Computed values

At the r²SCAN level, PON (phosphorus oxynitride) in Cc, monoclinic shows a conventional cell volume of 421.6 Å³, a number of atoms in the cell of 36 and a volume per atom of 11.71 Å³.
According to r²SCAN, Si1 Sn7 in P-4m2, tetragonal has a unit cell volume of 265.4 Å³, a number of formula units Z of 1 and a volume per atom of 33.17 Å³.
At the r²SCAN level, V2O5 (vanadium(V) oxide) in Fdd2, orthorhombic shows a cell volume V of 1089 Å³ and a number of formula units Z of 8.
According to r2SCAN+D3(BJ), SiTe (silicon monotelluride) in Cmc21, orthorhombic has a unit cell volume of 229.2 Å³ and a number of atoms in the cell of 8.
According to SevenNet-0+D3(BJ) (machine-learned potential), Ag2CdSiSe2Te2 in C2 has a cell volume of 441.2 Å³ and a number of atoms in the cell of 16.
According to GGA-PBEsol, Ca3 Ge1 O5 in P-43m, cubic has a unit-cell volume of 128.0 Å³ and a number of formula units Z of 1.
At the r2SCAN+rVV10 level, AgAu3In4Te8 in P1 shows a unit-cell volume (Z = 1) of 526.9 Å³ and a volume per atom of 32.93 Å³.
According to r2SCAN+U, SrMn3(PO4)3 in Imma has a volume of the unit cell (Z = 4) of 950.8 Å³.
At the MACE-MPA-0 (machine-learned potential) level, Au7 Fe1 in Fm-3m, cubic (remark: not the ground state) shows a volume of the conventional unit cell of 563.1 Å³, a number of atoms in the cell of 32 and a volume per atom of 17.60 Å³.
At the PBEsol+SOC level, At1 Cu1 in F-43m, cubic shows a unit cell volume of 237.0 Å³ and a number of formula units Z of 4.
According to PET-OMat-S (machine-learned potential), Ir1 Ni1 Pd2 Si2 in P3m1, trigonal has a volume of the conventional unit cell of 86.18 Å³ and a number of formula units Z of 1.
At the HSE12 level, KScTe2 in R-3m shows a volume of the unit cell (hexagonal axes, 12 atoms) of 389.3 Å³.